r2SCAN predicts that PrNi3 (space group R-3m) has an electrons per atom (filled shells, Pr 5d) of 2.6, a band centre from the Fermi level (filled shells, Pr 5d) of -2.72 eV, an electrons per atom (filled shells, Ni 3d) of 8.8 and a band centre from the Fermi level (filled shells, Ni 3d) of -1.90 eV.

r2SCAN gives orthorhombic Sc-Pd-Sn compound Sc3Pd4Sn4 (space group Immm, #71) an electrons per atom (filled shells, Sc 3d) of 1.8, a band centre from the Fermi level (filled shells, Sc 3d) of -1.71 eV, an electrons per atom (filled shells, Pd 4d) of 9.3, a band centre from the Fermi level (filled shells, Pd 4d) of -3.42 eV, an electrons per atom (filled shells, Sn 5s) of 1.4 and a band centre from the Fermi level (filled shells, Sn 5s) of -7.88 eV.

r2SCAN gives monoclinic Cu2PdTe2Se (space group C2/m, #12) an electrons per atom (filled shells, Te 5p) of 4.3, a band centre from the Fermi level (filled shells, Te 5p) of -3.22 eV, an electrons per atom (filled shells, Se 4p) of 4.6 and a band centre from the Fermi level (filled shells, Se 4p) of -3.28 eV.

r2SCAN gives tetragonal Fe-Ni-Al compound FeNiAl2 (space group P4/mmm, #123) an electrons per atom (filled shells, Fe 3d) of 7.1, a band centre from the Fermi level (filled shells, Fe 3d) of -1.69 eV, an electrons per atom (filled shells, Ni 3d) of 9.0, a band centre from the Fermi level (filled shells, Ni 3d) of -2.14 eV, an electrons per atom (filled shells, Al 3p) of 2.4 and a band centre from the Fermi level (filled shells, Al 3p) of -4.08 eV.

r2SCAN gives orthorhombic Sr-Zn compound Sr3Zn4 (space group Immm, #71) an electrons per atom (filled shells, Zn 3d) of 10 and a band centre from the Fermi level (filled shells, Zn 3d) of -7.35 eV.

r2SCAN gives monoclinic EuRh(PO4)2 (space group C2/m, #12) an electrons per atom (filled shells, Eu 5d) of 0.9, a band centre from the Fermi level (filled shells, Eu 5d) of -4.74 eV, an electrons per atom (filled shells, Eu 4f) of 6.4, a band centre from the Fermi level (filled shells, Eu 4f) of -0.97 eV, an electrons per atom (filled shells, Rh 4d) of 7.2 and a band centre from the Fermi level (filled shells, Rh 4d) of -2.52 eV.

r2SCAN+rVV10 predicts that monoclinic C4H3BrN2 (space group P21/c, #14) has an electrons per atom (filled shells, C 2p) of 2.6, a band centre from the valence band top (filled shells, C 2p) of -5.47 eV, an electrons per atom (filled shells, H 1s) of 0.7, a band centre from the valence band top (filled shells, H 1s) of -6.17 eV, an electrons per atom (filled shells, N 2p) of 3.6 and a band centre from the valence band top (filled shells, N 2p) of -3.74 eV.

r2SCAN+U gives cubic calcium iron titanium oxide (CaFe3Ti4O12) (space group Im-3, #204) an electrons per atom (filled shells, Fe 3d) of 6.1, a band centre from the valence band top (filled shells, Fe 3d) of -3.47 eV, an electrons per atom (filled shells, Ti 3d) of 1.9, a band centre from the valence band top (filled shells, Ti 3d) of -4.58 eV, an electrons per atom (filled shells, O 2p) of 5.0 and a band centre from the valence band top (filled shells, O 2p) of -3.75 eV.

r2SCAN predicts that cubic thulium rhodium germanide (Tm3Rh4Ge13) (space group Pm-3n, #223) has an electrons per atom (filled shells, Tm 5d) of 2.2, a band centre from the Fermi level (filled shells, Tm 5d) of -3.70 eV, an electrons per atom (filled shells, Rh 4d) of 8.3, a band centre from the Fermi level (filled shells, Rh 4d) of -3.57 eV, an electrons per atom (filled shells, Ge 4s) of 1.5 and a band centre from the Fermi level (filled shells, Ge 4s) of -8.58 eV.

r2SCAN gives orthorhombic scandium gallium phosphide (Sc2GaP) (space group Cmcm, #63) an electrons per atom (filled shells, Sc 3d) of 1.8, a band centre from the Fermi level (filled shells, Sc 3d) of -2.16 eV, an electrons per atom (filled shells, Ga 4s) of 1.1, a band centre from the Fermi level (filled shells, Ga 4s) of -6.47 eV, an electrons per atom (filled shells, Ga 4p) of 2.6 and a band centre from the Fermi level (filled shells, Ga 4p) of -2.27 eV.

r2SCAN predicts that tetragonal niobium ruthenium aluminum silicide (Nb2Ru5AlSi2) (space group P4/mbm, #127) has an electrons per atom (filled shells, Nb 4d) of 4.0, a band centre from the Fermi level (filled shells, Nb 4d) of -2.68 eV, an electrons per atom (filled shells, Ru 4d) of 7.5, a band centre from the Fermi level (filled shells, Ru 4d) of -3.02 eV, an electrons per atom (filled shells, Al 3p) of 2.1 and a band centre from the Fermi level (filled shells, Al 3p) of -3.52 eV.

r2SCAN+U predicts that rhombohedral CaTiMo(PO4)3 (space group R3c, #161) has an electrons per atom (filled shells, O 2p) of 5.0 and a band centre from the valence band top (filled shells, O 2p) of -4.63 eV.

r2SCAN gives orthorhombic Sc-Pd-Ag-Ga compound Sc2PdAgGa4 (space group Amm2, #38) an electrons per atom (filled shells, Ga 4s) of 1.1, a band centre from the Fermi level (filled shells, Ga 4s) of -7.03 eV, an electrons per atom (filled shells, Ga 4p) of 2.4 and a band centre from the Fermi level (filled shells, Ga 4p) of -3.31 eV.

r2SCAN predicts that monoclinic Y8P3S4 (space group C2/m, #12) has an electrons per atom (filled shells, Y 4d) of 2.1, an electrons per atom (filled shells, P 3p) of 4.0, a band centre from the Fermi level (filled shells, P 3p) of -3.30 eV, an electrons per atom (filled shells, S 3p) of 4.6 and a band centre from the Fermi level (filled shells, S 3p) of -5.24 eV.

r2SCAN gives tetragonal Ca-In compound CaIn6 (space group P4/nbm, #125) an electrons per atom (filled shells, In 5s) of 1.2, a band centre from the Fermi level (filled shells, In 5s) of -5.34 eV, an electrons per atom (filled shells, In 5p) of 2.1 and a band centre from the Fermi level (filled shells, In 5p) of -3.01 eV.

r2SCAN predicts that CsK2ZnH5 (space group I4/mcm) has an electrons per atom (filled shells, H 1s) of 1.6 and a band centre from the valence band top (filled shells, H 1s) of -1.81 eV.

r2SCAN+U gives CrPaF6 (space group I4/mmm) an electrons per atom (filled shells, Cr 3d) of 4.2, a band centre from the valence band top (filled shells, Cr 3d) of -2.20 eV, an electrons per atom (filled shells, Pa 6d) of 1.1, a band centre from the valence band top (filled shells, Pa 6d) of -7.34 eV, an electrons per atom (filled shells, Pa 5f) of 1.7 and a band centre from the valence band top (filled shells, Pa 5f) of -2.38 eV.

r2SCAN predicts that trigonal Tl2Ga2Sb2O7 (space group P-3m1, #164) has an electrons per atom (filled shells, Ga 4p) of 0.8, a band centre from the valence band top (filled shells, Ga 4p) of -3.44 eV, an electrons per atom (filled shells, Sb 5s) of 1.4, a band centre from the valence band top (filled shells, Sb 5s) of -5.97 eV, an electrons per atom (filled shells, Sb 5p) of 1.6 and a band centre from the valence band top (filled shells, Sb 5p) of -2.87 eV.

r2SCAN predicts that monoclinic lanthanum yttrium plutonium sulfide (LaY2PuS4) (space group P2/m, #10) has an electrons per atom (filled shells, La 5d) of 2.2, an electrons per atom (filled shells, La 4f) of 0.2, a band centre from the Fermi level (filled shells, La 4f) of -2.56 eV, an electrons per atom (filled shells, Y 4d) of 2.0, an electrons per atom (filled shells, Pu 6d) of 2.1 and an electrons per atom (filled shells, Pu 5f) of 5.6.

r2SCAN gives tetragonal ordered BaIn2.5Ga1.5 (space group P-4m2, #115) an electrons per atom (filled shells, Ba 5p) of 5.9, a band centre from the Fermi level (filled shells, Ba 5p) of -14.18 eV, an electrons per atom (filled shells, In 5s) of 1.1, a band centre from the Fermi level (filled shells, In 5s) of -5.79 eV, an electrons per atom (filled shells, In 5p) of 2.2 and a band centre from the Fermi level (filled shells, In 5p) of -3.12 eV.

r2SCAN predicts that monoclinic barium indium fluoride (Ba2InF8) (space group C2/m, #12) has an electrons per atom (filled shells, F 2p) of 5.7 and a band centre from the valence band top (filled shells, F 2p) of -1.50 eV.

r2SCAN predicts that EuCu2Ge2 (space group I4/mmm) has an electrons per atom (filled shells, Ge 4s) of 1.4, a band centre from the Fermi level (filled shells, Ge 4s) of -8.92 eV, an electrons per atom (filled shells, Ge 4p) of 3.1 and a band centre from the Fermi level (filled shells, Ge 4p) of -3.09 eV.

r2SCAN gives tetragonal Fe-Ir-Al compound FeIrAl2 (space group P4/mmm, #123) an electrons per atom (filled shells, Fe 3d) of 6.9, a band centre from the Fermi level (filled shells, Fe 3d) of -2.18 eV, an electrons per atom (filled shells, Ir 5d) of 8.2, a band centre from the Fermi level (filled shells, Ir 5d) of -3.53 eV, an electrons per atom (filled shells, Al 3p) of 2.3 and a band centre from the Fermi level (filled shells, Al 3p) of -4.54 eV.

r2SCAN gives tetragonal Zr-Zn-In compound Zr4Zn3In (space group P4/mmm, #123) an electrons per atom (filled shells, Zr 4d) of 3.4, a band centre from the Fermi level (filled shells, Zr 4d) of -1.84 eV, an electrons per atom (filled shells, Zn 3d) of 9.9, a band centre from the Fermi level (filled shells, Zn 3d) of -7.45 eV, an electrons per atom (filled shells, In 5s) of 1.1 and a band centre from the Fermi level (filled shells, In 5s) of -6.36 eV.

r2SCAN+rVV10 predicts that triclinic bismuth indium tin bromide (BiInSn2Br8) (space group P-1, #2) has an electrons per atom (filled shells, Bi 6s) of 2.0, a band centre from the valence band top (filled shells, Bi 6s) of -10.59 eV, an electrons per atom (filled shells, Bi 6p) of 2.0, an electrons per atom (filled shells, In 5s) of 2.0, a band centre from the valence band top (filled shells, In 5s) of -2.33 eV and an electrons per atom (filled shells, In 5p) of 0.8.

r2SCAN predicts that orthorhombic strontium palladium antimonide (SrPd3Sb) (space group Imma, #74) has an electrons per atom (filled shells, Pd 4d) of 9.5, a band centre from the Fermi level (filled shells, Pd 4d) of -2.80 eV, an electrons per atom (filled shells, Sb 5s) of 1.5, a band centre from the Fermi level (filled shells, Sb 5s) of -10.26 eV, an electrons per atom (filled shells, Sb 5p) of 3.7 and a band centre from the Fermi level (filled shells, Sb 5p) of -3.48 eV.

r2SCAN gives Co5Ni3 (space group Cmmm) an electrons per atom (filled shells, Co 3d) of 7.7, a band centre from the Fermi level (filled shells, Co 3d) of -2.96 eV, an electrons per atom (filled shells, Ni 3d) of 8.8 and a band centre from the Fermi level (filled shells, Ni 3d) of -2.36 eV.

r2SCAN predicts that orthorhombic LaAsS3 (space group Pna21, #33) has an electrons per atom (filled shells, La 5d) of 1.6, an electrons per atom (filled shells, La 4f) of 0.2, a band centre from the valence band top (filled shells, La 4f) of -2.09 eV, an electrons per atom (filled shells, As 4s) of 1.8, a band centre from the valence band top (filled shells, As 4s) of -10.34 eV and an electrons per atom (filled shells, As 4p) of 2.6.

r2SCAN gives orthorhombic Zr3Ir2PdIn2Al (space group Amm2, #38) an electrons per atom (filled shells, Zr 4d) of 3.0, a band centre from the Fermi level (filled shells, Zr 4d) of -2.53 eV, an electrons per atom (filled shells, Ir 5d) of 8.0, a band centre from the Fermi level (filled shells, Ir 5d) of -3.03 eV, an electrons per atom (filled shells, Pd 4d) of 9.3 and a band centre from the Fermi level (filled shells, Pd 4d) of -3.80 eV.

r2SCAN gives monoclinic titanium palladium antimonide (Ti2Pd8Sb) (space group C2/m, #12) an electrons per atom (filled shells, Sb 5p) of 3.3 and a band centre from the Fermi level (filled shells, Sb 5p) of -4.41 eV.

r2SCAN gives Yb2IrGe2 (space group C2/m) an electrons per atom (filled shells, Yb 5d) of 1.9, a band centre from the Fermi level (filled shells, Yb 5d) of -3.43 eV, an electrons per atom (filled shells, Yb 4f) of 13.6, a band centre from the Fermi level (filled shells, Yb 4f) of -0.69 eV, an electrons per atom (filled shells, Ir 5d) of 8.1 and a band centre from the Fermi level (filled shells, Ir 5d) of -2.76 eV.

r2SCAN predicts that orthorhombic V-Fe-Cu compound VFeCu (space group Cmcm, #63) has an electrons per atom (filled shells, V 3d) of 4.0, a band centre from the Fermi level (filled shells, V 3d) of -2.32 eV, an electrons per atom (filled shells, Fe 3d) of 6.7, a band centre from the Fermi level (filled shells, Fe 3d) of -3.02 eV, an electrons per atom (filled shells, Cu 3d) of 9.7 and a band centre from the Fermi level (filled shells, Cu 3d) of -3.38 eV.